Simulation summary

[HSE06] ordered Sn0.25Si0.75 (Imm2, no. 44): lowest optical phonon at the zone centre (negative if imaginary) = 51.48 cm⁻¹